Calculated properties

La2SbAs (space group P4/mmm) by PET-OMAD-S (machine-learned potential) -> unit cell volume (4 atoms) 126.2 Å³
h-MgO by DFT (r2SCAN) -> unit cell volume (4 atoms) 44.00 Å³, volume per atom 11.00 Å³
Ir5Ta (space group C2/m) by DFT (r2SCAN) -> unit cell volume (12 atoms) 176.2 Å³
NbHfC2 (space group P4/mmm) by DFT-LDA -> unit cell volume (4 atoms) 45.37 Å³
Ti2Co2Cu2InAl (space group P-4m2) by DFT (r2SCAN) -> unit cell volume 107.9 Å³, number of formula units Z 1
Sn2InPd (space group P4/mmm) by r2SCAN+rVV10 -> unit cell volume 87.92 Å³, number of atoms in the cell 4
W3V3Nb2 (space group Cmmm) by DFT (PBEsol) -> unit cell volume 241.9 Å³, number of formula units Z 2
orthorhombic tridymite (SiO2) (space group C2221) by N12 -> unit cell volume 384.6 Å³, number of formula units Z 8
Ga2SeS (space group R3m) by PBE+D3 -> unit cell volume (hexagonal axes, 12 atoms) 281.0 Å³, volume per atom 23.42 Å³
VScAg2S4 (space group C2/m) by DFT (r2SCAN) -> unit cell volume 339.4 Å³, number of atoms in the cell 16, volume per atom 21.21 Å³
CaC2-II (space group C2/c) by DFT (r2SCAN) -> unit cell volume 195.0 Å³, number of atoms in the cell 12, volume per atom 16.25 Å³
Sn2ZnSrO6 (space group P4/mmm) by DFT (PBE) -> unit cell volume 134.3 Å³, number of atoms in the cell 10, volume per atom 13.43 Å³